Computed values

| formula | space group | theory | remark | result |
|---|---|---|---|---|
| Zn2Pb2AsP2Sb | P1, no. 1 | PET-MAD-S 1.6 (machine-learned potential) | - | unit cell volume 212.5 Å³; number of formula units Z 1 |
| WGeSi | Cm, no. 8 | PET-OMat-S (machine-learned potential) | - | unit cell volume (Z = 6) 261.5 Å³ |
| W3CrO12 | Cm, no. 8 | MACE-MPA-0 (machine-learned potential) | - | volume of the unit cell (32 atoms) 454.0 Å³ |
| Ca2ZrO4 | Pbam, no. 55 | DFT-HSE06 | - | conventional cell volume 185.1 Å³; number of atoms in the cell 14 |
| SmTiO2N | Pmn21, no. 31 | DFT-r2SCAN | - | unit-cell volume (20 atoms) 236.2 Å³ |
| Mg2PtAg | Fm-3m, no. 225 | EAM (force field) | - | volume of the unit cell 296.2 Å³; number of formula units Z 4 |
| BaPdGe2 | R-3m, no. 166 | DFT-r2SCAN | - | cell volume V (hexagonal axes) 286.9 Å³; number of atoms in the cell 12 |
| PtGa2SnO6 | R3, no. 146 | DFT-PBEsol | - | volume of the unit cell (hexagonal axes) 339.2 Å³; number of formula units Z 3 |
| KMgP | P4/nmm | r2SCAN+rVV10 | - | volume of the conventional unit cell 147.5 Å³; number of atoms in the cell 6; volume per atom 24.58 Å³ |
| Zr3Te | Pm-3m, no. 221 | MACE-MPA-0 (machine-learned potential) | - | volume of the unit cell (Z = 1) 85.87 Å³ |
| calcite-type scandium borate | - | BEEF-vdW | - | cell volume (hexagonal axes) 309.6 Å³; number of atoms in the cell 30 |
| Ge2As2Te5 | P-3m1, no. 164 | optB86b-vdW | - | volume of the conventional unit cell 246.5 Å³; number of formula units Z 1; volume per atom 27.39 Å³ |
| Y8NiAl3 | P63mc | DFT-r2SCAN | - | unit-cell volume (24 atoms) 627.1 Å³ |
| SrMnS2 | Pnma, no. 62 | r2SCAN+rVV10 | - | unit cell volume (Z = 4) 366.2 Å³; volume per atom 22.89 Å³ |
| LiAgGa2S4 | I-4, no. 82 | DFT-HSE06 | - | unit cell volume (Z = 2) 334.8 Å³; volume per atom 20.93 Å³ |
| CoAl2TeO8 | Cmmm, no. 65 | DFT-PBEsol | - | unit cell volume 227.6 Å³; number of atoms in the cell 24 |
| MnSn2 (manganese distannide) | I4/mcm, no. 140 | DFT-r2SCAN | - | unit-cell volume 259.6 Å³; number of atoms in the cell 12 |
| GaAl3N4 | C2/m, no. 12 | MS2 | - | volume of the unit cell 135.7 Å³; number of formula units Z 2 |
| Tl2Cd2TeO6 | C2/m, no. 12 | r2SCAN+rVV10 | - | unit cell volume (Z = 2) 358.4 Å³ |
| C3O3N3Cl3 (trichloroisocyanuric acid) | Cm, no. 8 | r2SCAN+D4 | - | conventional cell volume (24 atoms) 386.4 Å³; volume per atom 16.10 Å³ |
| IrCuZnAl | I-4m2 | optPBE-vdW | - | cell volume 110.1 Å³; number of atoms in the cell 8 |
| C2Si | P3m1, no. 156 | DFT (LDA) | - | unit-cell volume (6 atoms) 52.33 Å³ |
| Ba2B10O17 | P-1 | DFT-HSE06 | it relaxed far from the starting structure | cell volume V (58 atoms) 631.6 Å³; volume per atom 10.89 Å³ |
| Al2Ga2SiO8 | C2/m, no. 12 | SevenNet-0 (machine-learned potential) | - | unit cell volume 265.6 Å³; number of atoms in the cell 26 |